Computed values

Calculations on RbP4N7 (Pnma) with r2SCAN meta-GGA yield a static dielectric constant of 8.2. With r²SCAN+U and HSE06, we obtain for CuCoO3 (R-3) a static dielectric constant of 13.9.